{"formula": "Ce3AlC", "sg": "Pm-3m", "xc": "r²SCAN", "magnetic moment per formula unit [μB]": 2.43}
{"formula": "ZrCoHg", "sg": "P-62m", "xc": "GGA-PBEsol", "remark": "doubtful", "total spin moment [μB/formula unit]": 0.06}
{"formula": "La4BiO4(SO4)(OH)S2", "sg": "P21/c", "xc": "r²SCAN", "total magnetic moment [μB per formula unit]": 0.00}
{"formula": "CsLiTl2Cl6", "sg": "F-43m", "xc": "rev-vdW-DF2", "total spin moment [μB/formula unit]": 0.00}
{"formula": "LiCdBSe3", "sg": "Cc", "xc": "r2SCAN+rVV10", "magnetic moment [μB per formula unit]": 0.00}
{"formula": "Fe3Ni3P2", "sg": "C2", "xc": "r²SCAN", "total spin moment [μB per formula unit]": 0.00}
{"formula": "CsTi15N18", "sg": "P-31m", "xc": "r²SCAN", "net magnetic moment [μB/formula unit]": 0.00}
{"formula": "Y3Co3Sn", "sg": "Cmcm", "xc": "HSE", "remark": "doubtful: the cell isn't fully relaxed; another spin order may be lower", "net magnetic moment per formula unit [μB]": 4.00}
{"formula": "rock-salt SrO", "sg": "Fm-3m", "xc": "r2SCAN0", "total magnetic moment [μB/formula unit]": 0.00}
{"formula": "CoSnF6", "sg": "R-3", "xc": "HSE", "remark": "other calculations of this phase find no net moment", "net magnetic moment [μB per formula unit]": 3.00}
{"formula": "YMnAsO", "sg": "I4mm", "xc": "r2SCAN+rVV10", "magnetic moment per formula unit [μB]": 0.00}
{"formula": "BaSiF6", "sg": "Fm-3m", "xc": "PBE0", "net moment per formula unit [μB]": 0.00}
{"formula": "MgTiCuIn", "sg": "P4mm", "xc": "r²SCAN", "total spin moment per formula unit [μB]": 0.99}
{"formula": "Ta2N3", "sg": "P-4m2", "xc": "GGA-PBEsol", "net magnetic moment [μB/formula unit]": 0.00}
{"formula": "CoNi", "sg": "R-3m", "xc": "DFT-LDA", "net magnetic moment per formula unit [μB]": 2.21}
{"formula": "KMnSb", "sg": "P4/nmm", "xc": "r²SCAN", "net moment [μB/formula unit]": 0.00}